At the r2SCAN level, a (11-6)-oriented surface of intermetallic Mn4Fe2Ga3 (space group C2/m) shows a surface energy per unit area of 1.5 J/m².

At the vdW-DF3-opt2 level, a (001)-oriented surface of intermetallic SrPdIn (space group Pnma) (4.2 Å film) (remark: doubtful: it includes the strain energy of another functional's geometry) shows a surface energy per unit area of 0.8 J/m².

At the SOGGA level, a (100)-oriented surface of strontium nickel hydride (Sr2NiH5) (space group I4mm) (7.8 Å film) (remark: doubtful: it includes the strain energy of another functional's geometry) shows a surface energy per unit area of 0.8 J/m².

At the r2SCAN level, a (100)-oriented surface of O4SSr (space group I41/amd) shows a surface energy per unit area of 0.3 J/m².